Simulation summary

With r2SCAN, we obtain for Sr₂Rh₉B₆ in P6/mmm an energy above the convex hull of 0.0 meV/atom, a cohesive energy of 5.84 eV/atom, a D(E_F) of 0.22 per eV per atom, a γ_bare of 9.0 mJ/(mol K²) and a density of 8.23 g/cc.